Ti3AlO (space group Pm-3m) / r2SCAN / energy above hull: 85 meV/atom / cohesive energy: 5.40 eV/atom / states at Fermi level: 0.99 per eV per atom / unenhanced Sommerfeld coefficient: 11.60 mJ/(mol K²) / density: 4.47 g/cm³
monoclinic Y2CoNi (space group P21/m) / r2SCAN / energy above hull: 51 meV/atom / cohesive energy: 4.60 eV/atom / states at Fermi level: 0.53 per eV per atom / unenhanced Sommerfeld coefficient: 4.96 mJ/(mol K²) / density: 6.01 g/cm³
orthorhombic La3Pt3Si7 (space group Amm2) / r2SCAN / energy above hull: 3 meV/atom / cohesive energy: 5.75 eV/atom / states at Fermi level: 0.35 per eV per atom / unenhanced Sommerfeld coefficient: 10.8 mJ/(mol K²) / density: 8.00 g/cm³ / formation energy with spin-orbit coupling: -1.012 eV/atom
tetragonal Ba5GaSi2 (space group I4/mcm) / r2SCAN / energy above hull: 37 meV/atom / cohesive energy: 3.22 eV/atom / states at Fermi level: 0.49 per eV per atom / unenhanced Sommerfeld coefficient: 9.12 mJ/(mol K²) / density: 4.29 g/cm³
tetragonal LiAcPd2Ge (space group I-4m2) / r2SCAN / energy above hull: 18 meV/atom / cohesive energy: 4.18 eV/atom / states at Fermi level: 0.55 per eV per atom / unenhanced Sommerfeld coefficient: 6.45 mJ/(mol K²) / density: 8.58 g/cm³ / formation energy with spin-orbit coupling: -0.742 eV/atom
orthorhombic Mg8GaAl2 (space group Immm) / r2SCAN / energy above hull: 44 meV/atom / cohesive energy: 2.16 eV/atom / states at Fermi level: 0.34 per eV per atom / unenhanced Sommerfeld coefficient: 8.8 mJ/(mol K²) / density: 2.30 g/cm³
orthorhombic ZrTi2Ir2In3 (space group Amm2) / r2SCAN / energy above hull: 24 meV/atom / cohesive energy: 5.19 eV/atom / states at Fermi level: 0.26 per eV per atom / unenhanced Sommerfeld coefficient: 4.96 mJ/(mol K²) / density: 10.27 g/cm³ / formation energy with spin-orbit coupling: -0.631 eV/atom
rhombohedral neptunium monocarbide (NpC) (space group R-3m) / r2SCAN / energy above hull: 116 meV/atom / cohesive energy: 6.18 eV/atom / states at Fermi level: 0.67 per eV per atom / unenhanced Sommerfeld coefficient: 3.14 mJ/(mol K²) / density: 12.92 g/cm³ / formation energy with spin-orbit coupling: -0.249 eV/atom; vs observed: NpC (NaCl type, Fm-3m): Sommerfeld coefficient 42.2 mJ/(mol K²)
tetragonal TiNbCuAu (space group P4mm) / r2SCAN / energy above hull: 71 meV/atom / cohesive energy: 4.79 eV/atom / states at Fermi level: 0.59 per eV per atom / unenhanced Sommerfeld coefficient: 5.52 mJ/(mol K²) / density: 10.48 g/cm³ / formation energy with spin-orbit coupling: -0.197 eV/atom
rhombohedral Ca2Rh3Cu (space group R-3m) / r2SCAN / energy above hull: 0.0 meV/atom / cohesive energy: 4.47 eV/atom / states at Fermi level: 0.65 per eV per atom / unenhanced Sommerfeld coefficient: 9.24 mJ/(mol K²) / density: 7.24 g/cm³
orthorhombic strontium monogermanide (SrGe) (space group Pnma) / r2SCAN / energy above hull: 15 meV/atom / cohesive energy: 3.54 eV/atom / states at Fermi level: 0.23 per eV per atom / unenhanced Sommerfeld coefficient: 1.08 mJ/(mol K²) / density: 4.65 g/cm³
Mn7O12 (space group Im-3) / r²SCAN+U / energy above hull: 41 meV/atom / states at Fermi level: 0.22 per eV per atom / unenhanced Sommerfeld coefficient: 10.1 mJ/(mol K²) / density: 5.03 g/cm³
monoclinic Cs2Na2BaF7 (space group C2/m) / r2SCAN / energy above hull: 39 meV/atom / cohesive energy: 3.95 eV/atom / states at Fermi level: 0.45 per eV per atom / unenhanced Sommerfeld coefficient: 12.6 mJ/(mol K²) / density: 4.43 g/cm³
Mg2NiGa8 (space group P4/mmm) / r2SCAN / energy above hull: 77 meV/atom / cohesive energy: 2.91 eV/atom / states at Fermi level: 0.32 per eV per atom / unenhanced Sommerfeld coefficient: 8.1 mJ/(mol K²) / density: 5.99 g/cm³
orthorhombic V12FeSn3 (space group Pmmm) / r2SCAN / energy above hull: 61 meV/atom / cohesive energy: 4.48 eV/atom / states at Fermi level: 1.02 per eV per atom / unenhanced Sommerfeld coefficient: 38.6 mJ/(mol K²) / density: 7.35 g/cm³ / formation energy with spin-orbit coupling: -0.071 eV/atom
tetragonal Nb3Ir4Ga (space group P4/mmm) / r2SCAN / energy above hull: 35 meV/atom / cohesive energy: 6.93 eV/atom / states at Fermi level: 0.63 per eV per atom / unenhanced Sommerfeld coefficient: 11.84 mJ/(mol K²) / density: 15.13 g/cm³ / formation energy with spin-orbit coupling: -0.583 eV/atom